Calculated properties

r²SCAN+rVV10 gives rubidium germanium bromide (RbGeBr3) (Pna2_1) a M_tot of 0.00 μB per formula unit.
r²SCAN predicts that LiAlSn2F12 (R-3) has a M_tot of 0.00 μB per formula unit.
LDA gives Fe2SSe (P2_1/m) a M_tot of 0.04 μB per formula unit.
r²SCAN gives Co5Ga (C2/m) a M_tot of 8.61 μB per formula unit.
r²SCAN+rVV10 gives C5H3NI2 (Fmm2) a M_tot of 0.00 μB per formula unit.
HSE predicts that AgAsO2 (C2) has a M_tot of 0.00 μB per formula unit.
r²SCAN predicts that Li2Dy2O(PO4)2 (I-42m) (remark: 4f moments left out) has a M_tot of 0.00 μB per formula unit.
r²SCAN+rVV10 gives NbNi2Te3 (P21/m) a M_tot of 0.00 μB per formula unit.
HSE06+D3 gives Cu2BeGeTe4 (I-4) a M_tot of 0.00 μB per formula unit.
HSE predicts that Fe7SnAl4 (P-3m1) (remark: another spin order may be lower) has a M_tot of 18.42 μB per formula unit.
vdW-DF-cx gives BaSrPt (R-3m) a M_tot of 0.00 μB per formula unit.
r²SCAN predicts that Ca5Al2 (Ibam) has a M_tot of 0.00 μB per formula unit.
LDA predicts that ZrMoSe4 (P2/m) has a M_tot of 0.00 μB per formula unit.
r²SCAN+rVV10 predicts that NbV2S6 (C2/m) has a M_tot of 2.59 μB per formula unit.
GGA-PBE predicts that Fe5CoNi4 (C2/m) (remark: another spin order may be lower) has a M_tot of 16.99 μB per formula unit.
GGA-PBEsol predicts that FeCoNi2 (Cm) (remark: another spin order may be lower) has a M_tot of 5.26 μB per formula unit.